Computed values

According to r2SCAN, Ca2Cu3ZnGa4 [P-4m2, #115] has an ε2 at 3 eV excluding the intraband (Drude) term of 4.8 and an ε2 at 5 eV excluding the intraband (Drude) term of 6.0.

According to r2SCAN with HSE06 band edges, Mg on Cu's site in AgCuIn2S4 [I-42m] (in the growth that favours it most) (remark: further charges may be stable) has a formation energy (charge +1, Fermi level at VBM) of -0.47 eV and a formation energy (charge 0, Fermi level at VBM) of 0.60 eV.

According to r2SCAN+U, SrCd2MnF8 [I-4, #82] has a first-neighbor distance r(Mn–F) of 2.10 Å, a first-neighbor distance r(Cd–F) of 2.25 Å and a first-neighbor distance r(Sr–F) of 2.42 Å.

At the r2SCAN+U+rVV10 level, KAgMoCl6 [P-31c, #163] shows a depth of the opposite-spin VBM below the overall VBM of 0.20 eV and a spin splitting between the conduction band edges of 1.71 eV.

At the r2SCAN level, Mg3NiAg2 [P4/mmm, #123] shows an average net Bader charge per Mg atom of 1.55 e, an average net Bader charge per Ni atom of -1.80 e and an average net Bader charge per Ag atom of -1.43 e.

At the r2SCAN+rVV10 level, cubic BaSe (100) on top of cubic Si (100), fit 2 shows a work of separation of 0.710 J/m2, a d_min (film–substrate) of 2.38 Å and an interface dipole Δ of -2.21 eV.

According to HSE06, Re3Cu3As4 [R-3, #148] has a computed VBM–CBM gap of 0.27 eV.

At the r2SCAN level, AgHfSi2O7 [C2] shows a magnetization M of 0.00 μB/atom.

According to r2SCAN, RuCu5Al [R3m, #160] has a formation enthalpy of 0.07 eV per atom.

At the r2SCAN level, LaRuGe3 [I4mm, #107] shows a pressure dependence ∂νi/∂P of the highest-frequency vibration of 3.9 cm-1/GPa, a Gruneisen parameter of the highest phonon mode of 1.50, a minimum of −∂ln ωi/∂ln V over modes with ωi ≥ 50 cm-1 of 0.5 and a bulk modulus of 104 GPa.

According to LDA, Pb3HgS2Se2 [R3m] has a computed lowest direct bandgap of 0.946 eV.

According to r2SCAN shifted to the HSE06 gap, AgIn(BF4)2 [P-3, #147] has a long-wavelength refractive index of 1.49, a high-frequency dielectric constant of 2.23, a RI at 589 nm of 1.51, a birefringence Δn at long wavelengths of 0.011, a birefringence at 589 nm of 0.013 and a constringence of 47.

According to r2SCAN+rVV10, RhAuBi6 [R-3, #148] has a 450 nm reflectance of 66 %, a 550 nm reflectance of 68 %, a 633 nm reflectance of 70 % and a 650 nm reflectance of 71 %.

According to r2SCAN, DyCu2Ge2 [I4/mmm] has a ρλ product along the least favorable axis of 18.5 ×10⁻¹⁶ Ω m².

According to r2SCAN, Ca5PdIn4 [P4/mmm] has a principal component of the electric field gradient at the palladium site of -4.23 ×10²¹ V/m², a η of the EFG at Pd of 0.00, an unsigned quadrupole coupling constant (QCC) of Pd of 67.5 MHz and a highest ν_NQR(Pd) of 20.2 MHz.

At the HSE06 + spin-orbit coupling level, holes in TlSn2Br5 [I4/mcm] shows a Seebeck coefficient (1e+18 cm⁻³ doping, 900 K) of 771 μV/K, a Seebeck coefficient (1e+19 cm⁻³ doping, 900 K) of 572 μV/K, a Seebeck coefficient (1e+20 cm⁻³ doping, 900 K) of 374 μV/K and a Seebeck coefficient (1e+21 cm⁻³ doping, 900 K) of 179 μV/K.

According to r2SCAN + spin-orbit coupling, holes in Ca4(CN2)N2 [Pnma, #62] has a Seebeck coefficient (1e+18 cm⁻³ doping, 600 K) of 764 μV/K, a Seebeck coefficient (1e+19 cm⁻³ doping, 600 K) of 566 μV/K, a Seebeck coefficient (1e+20 cm⁻³ doping, 600 K) of 367 μV/K and a Seebeck coefficient (1e+21 cm⁻³ doping, 600 K) of 169 μV/K.

According to r2SCAN + spin-orbit coupling, conduction electrons in Ca2NH [Fd-3m, #227] has a max. power factor/τ (Seebeck magnitude ≥ 100 μV/K, T = 300 K) of 5.6 ×10¹⁰ W/(m K² s).

According to r2SCAN, BaCuScS3 [Cmcm, #63] has a density of 4.42 g/cm^3, an energy relative to competing phases of -67 meV atom⁻¹ and a cohesive energy of 5.02 eV per atom.

At the r2SCAN+rVV10 level, LaRhSb [P63/mmc] shows an ε2 at 3 eV excluding the intraband (Drude) term of 9.5 and an ε2 at 5 eV excluding the intraband (Drude) term of 8.0.

At the r2SCAN+rVV10 level, KTlOsCl6 [C2, #5] shows an energy above the convex hull of 83 meV atom⁻¹, a cohesive energy of 3.35 eV per atom, a density of 4.15 g/cm^3 and an E_form (SOC) of -1.149 eV per atom.

According to r2SCAN+rVV10, a (01-111)-oriented PtSe surface [R-3m, #166] (Se (out of PtSe) termination above PtSe, PtSe, Pt (out of PtSe) and PtSe) has a work function of 5.32 eV.

According to r2SCAN, AcScGeO5 [C2/c, #15] has an average electron effective mass of 0.46 m0.

At the PBEsol level, MnFe2ZnN [P4/mmm] (+2% biaxial strain in the (110) plane, other dimensions held) shows a lowest optical phonon frequency at Γ (imaginary shown as negative) of 157.0 1/cm.